Simulation summary

Crystal & Symmetry & Method & Bulk modulus [GPa] \\
\hline
Co3Al3Si & R-3m & r2SCAN meta-GGA & 173 \\
ordered Hf0.5Ti1.5Al & P-3m1 & r2SCAN meta-GGA & 120 \\
Ca3Ni4Ge4 & Immm & r2SCAN meta-GGA & 95 \\
Ca2ZnNSb & P2_1/m & DFT (PBEsol) & 56 \\
W3N & R-3c & r2SCAN meta-GGA & 349 \\
LaTa2Fe3 & P4/mmm & DFT (PBEsol) & 167 \\
PtIr2CuAl4 & P4mm & DFT (PBEsol) & 200 \\
Mg3Ga2Al2 & Immm & r2SCAN meta-GGA & 59 \\
Sc3HfAl8 & R3m & r2SCAN meta-GGA & 103 \\
ZnAlGaSe4 & Imma & MACE-MPA-0+D3(BJ) (machine-learned potential) & 79 \\
CaRh3O4 & Pm-3n & r2SCAN meta-GGA & 213 \\
K2Cu3Ge5O14 & P-1 & r²SCAN+U+rVV10 & 66 \\
Mn3Si6O16 & P-1 & r²SCAN+U+rVV10 & 71 \\
YNbB3 & P2_1/m & r2SCAN meta-GGA & 182 \\
CaIrTeO6 & P-31c & r2SCAN meta-GGA & 113 \\
Hf3TaC & Pm-3m & SevenNet-l3i5 (machine-learned potential) & 131 \\
LaPtSi & I4_1md & r2SCAN meta-GGA & 115 \\
La2Pt4CuGa3 & P-4m2 & r2SCAN meta-GGA & 130 \\
SrSiAs2 & I-42d & r²SCAN+rVV10 & 52 \\
NbRhGa & P6_3/mmc & r2SCAN meta-GGA & 205 \\
VMnNi6 & P4/mmm & r2SCAN meta-GGA & 208 \\
Y3FeGa3Ge2 & P-62m & r2SCAN meta-GGA & 86 \\
SrZnOTe & P63mc & PET-OMAD-S (machine-learned potential) & 51 \\
ThAu2Sn & Fm-3m & r2SCAN meta-GGA & 110 \\